Calculated properties

Nd2ZnGa intermetallic (space group P4/mmm, tetragonal) by r2SCAN meta-GGA (remark: 4f moments left out) → magnetic moment per formula unit 0.00 μB